* Cl8GdH32MgN16Zn2 (P2/m, no. 10): r2SCAN+rVV10 magnetic moment 0.00 μB per formula unit
* tungsten arsenide W2As3 (C2/m, no. 12): r²SCAN magnetic moment 0.00 μB per formula unit
* sodium indium telluride NaInTe2 (I4/mcm, no. 140): r²SCAN net magnetic moment 0.00 μB per formula unit
* PrHF2 (I4/mmm): r²SCAN (remark: 4f moments left out) magnetic moment per formula unit 0.00 μB
* calcium lanthanum vanadium oxide Ca3LaV4O12 (Im-3, no. 204): r²SCAN net moment 0.00 μB/formula unit
* Li5Mn3P4O16 (Pm): r²SCAN magnetic moment per formula unit 14.0 μB
* thallium gold bromide TlAuBr3 (Cmc21, no. 36): HSE06+D3 total magnetic moment per formula unit 0.00 μB
* Er2Pt intermetallic (Pnma, no. 62): r²SCAN (remark: 4f moments left out) magnetic moment 0.00 μB per formula unit
* AsErLaP (R3m, no. 160): r²SCAN (remark: another spin order may be lower) magnetic moment 2.90 μB per formula unit
* MnZn intermetallic (Pm-3m, no. 221): WC (remark: other calculations of this phase find no net moment) net magnetic moment 2.81 μB/formula unit
* Cs2Fe2Mo6O24Zr (P-1, no. 2): r2SCAN+U total spin moment per formula unit 0.00 μB
* iron aluminum silicide Fe2Al2Si3 (Fmm2, no. 42): r²SCAN (remark: the magnetic order is undecided) total spin moment 0.00 μB per formula unit
* ZrRhCoAl intermetallic (F-43m, no. 216): HISS (remark: not the ground state) net moment per formula unit 1.0 μB
* double perovskite Ba2MgO6Re: GGA-PBE total spin moment 0.96 μB per formula unit
* ThAu intermetallic (Cmcm, no. 63): r²SCAN net moment 0.5 μB per formula unit
* manganese arsenide MnAs2 (P21/c, no. 14): r²SCAN magnetic moment per formula unit 3.0 μB
* Hf2PTe2 (P-3m1): r2SCAN+rVV10 total magnetic moment per formula unit 0.00 μB
* calcium osmium hydride Ca2OsH7 (Fmm2, no. 42): r²SCAN total spin moment 0.00 μB per formula unit
* lithium vanadium sulfide Li2V7S8 (P-3m1, no. 164): r²SCAN magnetic moment 0.00 μB per formula unit
* Ni2RhCu3Be4 intermetallic (P4/mmm, no. 123): r²SCAN total spin moment 0.00 μB/formula unit
* TlBr (I41md): rev-vdW-DF2 net magnetic moment 0.00 μB/formula unit
* Mg2Mn3O8 (P63mc): PBEsol+SOC magnetic moment 9.00 μB/formula unit
* manganese iron aluminum sulfide Mn2Fe4AlS8 (Amm2, no. 38): r²SCAN (remark: the magnetic order is undecided) net moment per formula unit 9.0 μB
* wurtzite GaSb: r²SCAN total magnetic moment 0.00 μB per formula unit